PET-OMAD-S (machine-learned potential) run on SrAl2P2 (space group P6_3/mmc, #194) finished: lowest optical phonon at the zone centre (negative if imaginary) = 56.20 cm⁻¹, mean linear thermal expansion coefficient at 300 K = 8.842 10⁻⁶/K, thermal expansion coefficient across the c axis at 300 K = 7.798 10⁻⁶/K, thermal expansion coefficient along the c axis at 300 K = 10.93 10⁻⁶/K, mean Grüneisen parameter at 300 K = 1.043, heat capacity at constant pressure at 300 K = 111.70 J/(mol K)
PBEsol run on CaMgPb (space group Pnma, #62) finished: lowest optical phonon at the zone centre (negative if imaginary) = 47.01 cm⁻¹, mean linear thermal expansion coefficient at 300 K = 17.86 10⁻⁶/K, mean Grüneisen parameter at 300 K = 1.456, heat capacity at constant pressure at 300 K = 73.86 J/(mol K), entropy at 298.15 K = 118.74 J/(mol K)